Computed values

At the r²SCAN level, ZnTi₃N (Cmcm) shows an absolute value of the nuclear quadrupole coupling constant of nitrogen of 0.168 MHz and a highest pure quadrupole resonance frequency of nitrogen of 0.161 MHz. At the r²SCAN level, Cu₃SeS (Ama2) shows a ρλ along the worst axis of 94.4 ×10⁻¹⁶ Ω m². At the r2SCAN+rVV10 with HSE06 band edges level, N on Te's site in Cd8Te7Se (F-43m) (site 4a at 0 0 0, in the growth that favours it most) shows a formation energy with the Fermi level at midgap of 2.75 eV. At the r²SCAN level, PdRhMn₂ (Cmmm) shows a principal EFG component Vzz at the Mn site of -1.66 ×10²¹ V/m², an asymmetry parameter of the electric field gradient at Mn of 0.00, an absolute value of the nuclear quadrupole coupling constant of manganese of 13.2 MHz, a highest pure quadrupole resonance frequency of manganese of 3.97 MHz, a principal EFG component Vzz at the Rh site of 2.06 ×10²¹ V/m² and an asymmetry parameter of the electric field gradient at Rh of 0.46. According to r2SCAN+rVV10, ZrCoTlSe₃ (P2₁/m) has a 4p orbital population per Se atom (occupied states) of 4.6 and an occupied Se 4p band center relative to the valence band maximum of -3.31 eV. At the r²SCAN level, AuRhCa₂N (P4/mmm) shows a shortest Rh–N bond length of 1.89 Å, a shortest Ca–N bond length of 2.50 Å and a shortest Ca–Au bond length of 3.13 Å. According to r2SCAN+U, Co₂La₃CaO₈ (Cm) has a largest sphere-integrated spin magnetic moment of 2.41 μ_B. According to r2SCAN+U, VTi₂O₄ (Fdd2) (at 600 K) has a median phonon MFP for thermal transport of 16 nm, a thermal-conductivity-weighted median phonon group velocity of 4.0 km s⁻¹ and a median lifetime of heat-carrying phonons of 3.7 ps. At the HSE06 level, PbAl2Si2O8 (P-3) (remark: without LO-TO splitting) shows a top zone-centre optical mode of 1176 cm^-1. At the r²SCAN level, ScCd₃Cs₂F₁₂ (R-3m) shows a magnetic transition temperature (MFA) of 151 K and a Weiss temperature of 150 K. At the PBEsol+DMFT at 600 K with a fixed double counting, paramagnetic level, Ni₂Hf₃Si₃ (Cmcm) shows a DMFT spectral gap in the paramagnetic state of 0.0 eV, a DMFT mass enhancement 1/Z of 1.07, a Sommerfeld coefficient γ per formula unit from DMFT of 8.2 mJ/(mol K²), a highest DMFT-calculated instantaneous local moment along the quantization axis of 1.00 μ_B and a DMFT long-time local moment along one axis in the paramagnetic state, maximum over sites of 0.03 μ_B. At the r2SCAN with HSE06 band edges level, N vacancy in Ca6GaN5 (P63/mcm) (site 4d at 1/3 2/3 0) (remark: further charges may be stable) shows a zero-phonon line (ZPL) for hole capture at q = +1 of 1.22 eV, a relaxation energy for hole capture in charge state +1 of 0.32 eV, an average vibrational quantum for hole capture by a center of charge +1 of 48 meV, a lower-bound Huang-Rhys factor for capture of a hole by the defect with charge +1 of 6.6, a classical barrier for nonradiative hole capture in charge state +1 of 0.65 eV and a luminescence peak if a centre of charge +1 captures a hole radiatively of 0.91 eV.